DFT results

Sc$_2$Si$_2$O$_7$(111)/Rh(111) interface
functional: r²SCAN+rVV10
equilibrium interface separation d$_{eq}$: 2.03 Å

ErPO4 (I41/amd), Er vacancy
functional: HSE06
remark: 4f levels left out
(2-/3-) triple acceptor level above the valence band: 1.76 eV
(2-/3-) triple acceptor level below the conduction band: 6.33 eV